crystal  method  remark  result
non-crystalline aluminum calcium phosphorus oxide (Ca/(Al+Ca+P) = 0.26, P/(Al+Ca+P) = 0.19)  r2SCAN+rVV10  a learned potential made the glass  harmonic heat capacity (500 K) 0.946 J/(g K); harmonic heat capacity (600 K) 0.995 J/(g K)
non-crystalline SiAlCaON (26.8 at.% Si, 12.4 at.% Al, 2.1 at.% Ca, 28.2 at.% O and 30.6 at.% N)  r2SCAN+rVV10  a learned potential made the glass  harmonic heat capacity (500 K) 0.966 J/(g K); harmonic heat capacity (600 K) 1.03 J/(g K)
amorphous Sb24As18Se58  r2SCAN+rVV10  a learned potential made the glass  harmonic heat capacity (100 K) 0.209 J/(g K); harmonic heat capacity (150 K) 0.243 J/(g K); harmonic heat capacity (200 K) 0.258 J/(g K); harmonic heat capacity (250 K) 0.266 J/(g K); harmonic heat capacity (300 K) 0.271 J/(g K); harmonic heat capacity (400 K) 0.275 J/(g K)
non-crystalline aluminum silicon oxide (Si/(Al+Si) = 0.34)  r2SCAN+rVV10  a learned potential made the glass  harmonic heat capacity (500 K) 0.999 J/(g K); harmonic heat capacity (600 K) 1.06 J/(g K)
non-crystalline silicon sodium phosphorus boron oxide (Na/(Si+Na+P+B) = 0.2, P/(Si+Na+P+B) = 0.16, B/(Si+Na+P+B) = 0.12)  r2SCAN+rVV10  a learned potential made the glass  harmonic heat capacity (500 K) 1.01 J/(g K); harmonic heat capacity (600 K) 1.07 J/(g K)
amorphous Zn54Ge26W20 oxide  r2SCAN+rVV10  a learned potential made the glass  harmonic heat capacity (500 K) 0.498 J/(g K); harmonic heat capacity (600 K) 0.515 J/(g K)
non-crystalline Te-Sb-As (38 at.% Sb and 22 at.% As, balance Te)  r2SCAN+rVV10  a learned potential made the glass  harmonic heat capacity (100 K) 0.177 J/(g K); harmonic heat capacity (150 K) 0.198 J/(g K); harmonic heat capacity (200 K) 0.207 J/(g K); harmonic heat capacity (250 K) 0.211 J/(g K); harmonic heat capacity (300 K) 0.213 J/(g K); harmonic heat capacity (400 K) 0.216 J/(g K)
non-crystalline Ge-S-Sb-Si (30 at.% S, 13 at.% Sb and 7 at.% Si, balance Ge)  r2SCAN+rVV10  a learned potential made the glass  harmonic heat capacity (100 K) 0.228 J/(g K); harmonic heat capacity (150 K) 0.289 J/(g K); harmonic heat capacity (200 K) 0.323 J/(g K); harmonic heat capacity (250 K) 0.343 J/(g K); harmonic heat capacity (300 K) 0.356 J/(g K); harmonic heat capacity (400 K) 0.370 J/(g K)
non-crystalline SiAlBSrON (24.8 at.% Si, 6.4 at.% Al, 6 at.% B, 5.6 at.% Sr, 24 at.% O and 33.2 at.% N)  r2SCAN+rVV10  a learned potential made the glass  harmonic heat capacity (500 K) 0.863 J/(g K); harmonic heat capacity (600 K) 0.921 J/(g K)
amorphous Si50N34H16 at 2.310 g/cm³  r2SCAN+rVV10  a learned potential made the glass  harmonic heat capacity (100 K) 0.228 J/(g K); harmonic heat capacity (150 K) 0.394 J/(g K); harmonic heat capacity (200 K) 0.541 J/(g K); harmonic heat capacity (250 K) 0.664 J/(g K); harmonic heat capacity (300 K) 0.766 J/(g K); harmonic heat capacity (400 K) 0.914 J/(g K)
a-Co-Fe-B (33 at.% Fe and 23 at.% B, balance Co)  r²SCAN  a learned potential made the glass  harmonic heat capacity (100 K) 0.228 J/(g K); harmonic heat capacity (150 K) 0.328 J/(g K); harmonic heat capacity (200 K) 0.390 J/(g K); harmonic heat capacity (250 K) 0.429 J/(g K); harmonic heat capacity (300 K) 0.455 J/(g K); harmonic heat capacity (400 K) 0.486 J/(g K)
a-Ta3P  r²SCAN  a learned potential made the glass  harmonic heat capacity (500 K) 0.169 J/(g K); harmonic heat capacity (600 K) 0.170 J/(g K)
amorphous Zr50Ti33W17 oxide  r2SCAN+rVV10  a learned potential made the glass  harmonic heat capacity (100 K) 0.178 J/(g K); harmonic heat capacity (150 K) 0.278 J/(g K); harmonic heat capacity (200 K) 0.356 J/(g K); harmonic heat capacity (250 K) 0.415 J/(g K); harmonic heat capacity (300 K) 0.458 J/(g K); harmonic heat capacity (400 K) 0.514 J/(g K)
non-crystalline lanthanum aluminum hafnium oxide (Al/(La+Al+Hf) = 0.21, Hf/(La+Al+Hf) = 0.19)  r2SCAN+rVV10  a learned potential made the glass  harmonic heat capacity (500 K) 0.397 J/(g K); harmonic heat capacity (600 K) 0.408 J/(g K)
non-crystalline tantalum aluminum germanium oxide (Al/(Ta+Al+Ge) = 0.24, Ge/(Ta+Al+Ge) = 0.16)  r2SCAN+rVV10  a learned potential made the glass  harmonic heat capacity (500 K) 0.424 J/(g K); harmonic heat capacity (600 K) 0.441 J/(g K)
a-Co-Zr (11 at.% Zr, balance Co)  r²SCAN  a learned potential made the glass; some cells are partly ordered  harmonic heat capacity (500 K) 0.388 J/(g K); harmonic heat capacity (600 K) 0.391 J/(g K)